Formula, Symmetry, Theory, E_form [eV per atom]
Th4Pd5Bi, #71, DFT-PBE, -0.76